DFT results

RhCu2 (Fd-3m) by HSE12s => average DOS within approximately ±0.2 eV of the Fermi level 0.370 states/eV per atom, spin polarization around the Fermi energy -41.24 %, maximum spin magnetic moment on a single atom 1.064 μB
NBrCl (P$\bar{1}$) by r2SCAN+rVV10 => N-site V$_{zz}$ -11.4 ×10²¹ V/m², η$_Q$(N) 0.01, modulus of the nitrogen nuclear quadrupole coupling e²Qq/h 5.63 MHz, max. NQR freq. (N) 4.24 MHz, Cl-site V$_{zz}$ -26.0 ×10²¹ V/m², η$_Q$(Cl) 0.45
monoclinic CuF2 (P21/c), at 300 K by r2SCAN => phonon frequency below which 50% of the heat is carried for a grain size of 100 nm 92 1/cm, phonon frequency below which 90% of the heat is carried for a grain size of 100 nm 297 1/cm
BaFe2C2 (I4/mmm), -3% biaxial strain in the (001) plane by MACE-MPA-0 (machine-learned potential) => atomic volume 13.7 Å^3/atom
Ca3SbBO3 (P63/mmc) by r2SCAN+rVV10 => crystallographic density D$_x$ 3.47 g/cm3, decomposition energy (negative if stable) -37 meV per atom, energy of cohesion 5.67 eV/atom
K$_3$MgBr$_6$ (Cmc2$_1$) by r2SCAN+rVV10 => average Bader charge of K 0.86 e, average Bader charge of Mg 1.69 e, average Bader charge of Br -0.71 e
ZrV$_3$Co$_2$ (Fmm2) by HSE06 (remark: doubtful: the cell and its end members may not have kept one structure) => mixing enthalpy with respect to I4/mcm V$_2$Co and I4/mcm Zr$_2$Co 45.80 meV per atom
NiSbO$_2$ (C222$_1$), under uniaxial strain of +1% in the [100] direction by MACE-MPA-0 (machine-learned potential) (remark: doubtful: it relaxed to a cell whose proportions differ from the given one's by over 8%) => lowest optical phonon frequency at Γ (imaginary shown as negative) -108.4 1/cm
Sc$_5$Co$_2$Bi (I4/mcm) by r2SCAN => scandium 3d density of states at the Fermi energy per eV per scandium atom 0.44, cobalt 3d density of states at the Fermi energy per eV per cobalt atom 0.29, bismuth 6s density of states at the Fermi energy per eV per bismuth atom 0.005, bismuth 6p density of states at the Fermi energy per eV per bismuth atom 0.081
C16H11BrO (P21/c), at 1.5 GPa by DD-PBE0+SOC => calculated energy band gap 3.43 eV
MgAu3Zn2 (Cmmm) by r2SCAN => atomic volume 16.2 Å^3/atom
Cu$_3$TaTeSeS$_2$ (Cm) by HSEsol => magnetic moment per atom 0.00 μB per atom
Y$_4$C$_3$ (I$\bar{4}$3d), hole carriers by r2SCAN + spin-orbit coupling (remark: The undoped crystal's own electrons and holes change the coefficient by 10 μV/K or more up to 10¹⁸ per cm³ at 900 K, and the second set's often at heavier doping and lower temperature too. Those values hang on the gap, and on giving electrons and holes the same relaxation time. r2SCAN usually makes a gap too narrow. HSE06 gives these bands a gap of 1.13 eV) => maximum power factor divided by relaxation time at 300 K 7.4 ×10¹⁰ W/(m K² s), maximum power factor divided by relaxation time at 600 K 19 ×10¹⁰ W/(m K² s), maximum power factor divided by relaxation time at 900 K 31 ×10¹⁰ W/(m K² s)
YCrS$_3$ (Pnma) by r2SCAN and HSE06 => frequency of the highest polar LO mode 380 1/cm
IrSn2 (Cmce), (201) surface by r2SCAN => E$_{surf}$ 1.05 J/m2
CuSn(SO$_4$)$_2$ (P$\bar{1}$) by r2SCAN shifted to the HSE06 gap => optical absorption edge at 1 μm⁻¹ (direct transitions only) 3.98 eV, calculated absorption onset relative to the band gap 0.09 eV, optical absorption edge at 10 μm⁻¹ (direct transitions only) 4.82 eV, direct optical absorption coefficient α at λ = 589 nm 0.00 per μm, photovoltaic efficiency limit of a 0.5 μm film from direct optical transitions 0.0 %
NiRhCo$_8$ (P4/m) by BEEF-vdW => atomic volume 11.4 Å^3/atom
amorphous B0.9Si0.1O0.34N0.8 on 4H-SiC by dielectric-dependent PBE0 (remark: a learned potential made the glass) => calculated E$_g$ of the dielectric 6.214 eV
SrGa$_2$GeO$_6$ (C2/c) by r2SCAN => crystallographic density D$_x$ 4.64 g/cm3
Ca$_3$Rh$_4$P$_4$ (Immm) by r2SCAN => Rh–P nearest-neighbor distance 2.27 Å, P–P nearest-neighbor distance 2.28 Å, Ca–P nearest-neighbor distance 2.99 Å, Ca–Rh nearest-neighbor distance 3.04 Å
Y$_2$W$_2$O$_9$ (Pbcn) by r2SCAN => electron density-of-states effective mass 4.8 m_e, N$_C$ (300 K) 2.6e+20 cm^-3, spacing of the two lowest CBs 0.00 eV, hole effective mass 2.3 m_e, valence band DOS mass 6.0 m_e, 300 K effective density of valence-band states N$_V$ 3.6e+20 cm^-3
Sr2ScGaS5 (Cmc21), Mg on Sc's site by r2SCAN with HSE06 band edges => number of singly occupied orbitals in the +1 charge state 0.00, number of singly occupied orbitals in the 0 charge state 1, number of singly occupied orbitals in the -1 charge state 0.00
Sr$_2$VN$_3$ (C2/c), Mo$_{V}$, in the growth environment that most promotes this defect by r2SCAN with HSE06 band edges (remark: further charges may be stable) => ΔE$_f$(q = +1) with the Fermi energy at the VBM -1.91 eV
Pd5Pb (R32) by PBEsol (remark: without LO-TO splitting) => ω$_{max}$(Γ) 197 1/cm